Simulation summary

When Fe at the Sb position in CdSbS2Cl [Pnma] (in the growth that favours it most) is calculated with r²SCAN with HSE06 band edges (remark: further charges may be stable), the E_form at the VBM (q = +2) is 0.68 eV, the E_form at the VBM (q = +1) is 0.87 eV, the E_form at the VBM (q = 0) is 1.09 eV, the E_form at the VBM (q = -1) is 2.36 eV and the E_form at the VBM (q = -2) is 4.93 eV.

When Ca5Pt2Sb [I4/mcm] is calculated with r2SCAN, the lightness (L*) is 65, the a* is 3, the CIELAB b* is -4 and the C*ab is 5.

We ran rev-vdW-DF2 on TaSn4Se10 [P-3m1] (remark: doubtful: the cell's symmetry or starting geometry may have kept it from a lower structure) and found that its mean density of states in a window of roughly ±0.4 eV centred on EF is 0.208 states/eV per atom.

We ran r2SCAN on NbW2MoB4 [Amm2] and found that its plasma frequency is 5.33 eV, its root-mean-square Fermi velocity is 5.88 ×10⁵ m/s, its ρλ is 11.0 ×10⁻¹⁶ Ω m², its minimum unscreened plasma frequency is 5.28 eV, its maximum Drude plasma frequency is 5.41 eV and its resistivity–mean free path product along the best axis is 10.7 ×10⁻¹⁶ Ω m².

We ran PBEsol on LaCr4Se8 [R-3m] (no spin) and found that its atomic volume is 21.6 Å³/atom.

We ran r²SCAN+U on Cu2FeAsO6 [P1] (at 600 K) and found that its cubic force at classical thermal amplitudes (% of harmonic) is 21, its Γ_4ph as a percentage of Γ_total for heat-carrying phonons is 10 and its percent of lattice heat conduction due to interband phonon tunneling is 22.

When M2-phase VO2 is calculated with r²SCAN+U, the ⟨q_Bader⟩(V) is 2.24 e and the ⟨q_Bader⟩(O) is -1.12 e.

We ran r²SCAN+rVV10 on BaAg2SnTeSe3 [P1] and found that its density of states effective mass for electrons is 0.46 m₀, its 300 K effective density of conduction-band states NC is 7.9e+18 cm^-3, its energy separation to the next conduction band is 1.39 eV, its hole effective mass is 0.37 m₀, its valence band DOS mass is 0.39 m₀ and its effective DOS Nv (T = 300 K) is 6.1e+18 cm^-3.